formula	symmetry	system	method	result
scandium(III) telluride	Fddd, No. 70	(100) in-plane biaxial strain of +0.5%	r2SCAN	E_strained − E_unstrained 0.330 meV atom⁻¹; mean in-plane stress σ_∥ (positive = tensile) 0.394 GPa
CrMoO4	C2/c, No. 15	-	r²SCAN+U	E above hull 211 meV atom⁻¹; density ρ 4.88 g/cc
TbAl3	R-3m	-	r2SCAN	Tb 5d contribution to N(E_F) in states per eV per Tb atom 0.40; Al 3p contribution to N(E_F) in states per eV per Al atom 0.17
Fe2ReAl	P4/mmm, No. 123	-	r2SCAN	G 101 GPa; modulus of elasticity 257 GPa
hexagonal Tm(0001) grown on C15 ScNi2(111)	-	-	r²SCAN+rVV10	work of separation (WoS) 3.90 J m⁻²; minimum distance across the interface d_min 2.42 Å; contact potential difference Φ(Tm) − Φ(ScNi2) -1.49 eV
Li16Nb2ON8	R-3, No. 148	-	r2SCAN	electron polaron coupling constant α 1.85; conduction-band polaron binding energy 148 meV; hole Fröhlich coupling constant 3.75; h⁺ polaron binding energy 308 meV; average ħω_LO 78 meV
TiAuIn	P6_3/mmc, No. 194	-	r2SCAN	absolute local spin moment on Ti including SOC 1.22 μ_B
W4Nb3Mo	Cm, No. 8	(001) in-plane biaxial strain of +0.75%	PBEsol	lowest zone-center optical phonon frequency (negative if imaginary) 142.4 cm-1